Crystal & Method & Remark & Thermal conductivity k at room temperature [W/(m·K)] & Thermal conductivity (electronic, 300 K) [W/(m·K)] & Vibrational thermal conductivity at room temperature [W/(m·K)] \\
\hline
amorphous W71Ni29 & DFT (r2SCAN) & a learned potential made the glass; some cells are partly ordered; this method failed its lab check & 6.02 & 5.45 & 0.57 \\
amorphous Zr68P19Si8Pt5 & DFT (r2SCAN) & a learned potential made the glass; this method failed its lab check & 4.17 & 3.69 & 0.48 \\